Simulation summary

| Crystal | Symmetry | Case | Theory | Remark | E_form [eV] |
|---|---|---|---|---|---|
| trigonal Bi4As2Se3 | P-3m1 | neutral selenium vacancy, Se-rich | r2SCAN+rVV10 | - | 1.74 |
| Mg5Rh4In | P4/mmm | neutral In vacancy, 40-atom cell, from the pure elements | GGA-PBEsol | - | 0.93 |
| h-MnInO3 | P63cm | neutral oxygen vacancy, site 4b at 1/3 2/3 0.48, O-rich | r2SCAN+U | - | 3.57 |
| Y2Pd2Ga3 | C2/m | neutral Ga vacancy (6-fold site), 28-atom cell, from the pure elements | PET-OMat-S (machine-learned potential) | - | 1.62 |
| monoclinic RbYGeSe3 | P21/m | neutral rubidium vacancy, Rb-rich | r2SCAN+rVV10 | - | 3.24 |
| tetragonal Sr2Rh2GeSi | P4mm | neutral strontium vacancy (next to 4 Rh and 4 Si), 24-atom cell, from the pure elements | r2SCAN+rVV10 | - | 2.76 |
| monoclinic Cu3GeO2(PO4)2 | P21/m | neutral germanium vacancy, Ge-rich | r²SCAN | - | 8.25 |
| Zn2GeSe4 | I-42m | neutral Se vacancy, Se-rich | HSE06 | - | 2.09 |
| tetragonal vanadium phosphide (V3P) | I-4 | neutral hydrogen interstitial, 32-atom cell, from the pure elements | vdW-DF2 | doubtful: it includes the strain energy of another functional's geometry | 0.15 |
| rocksalt GeSe | - | neutral selenium vacancy, Se-rich | r²SCAN | Another defect let the crystal relax to a form that is 14 meV per atom lower, so the crystal is unstable at 0 K, and these numbers are for the undistorted form | 2.48 |
| trigonal calcium lanthanum aluminum silicide (CaLaAl2Si2) | P-3m1 | neutral calcium vacancy, 24-atom cell, from the pure elements | r²SCAN | - | 2.93 |
| Ga8AsSb7 | P2 | neutral As-on-Ga antisite (site 2 of 4), 32-atom cell, from the pure elements | LDA | doubtful: it includes the strain energy of another functional's geometry | 1.45 |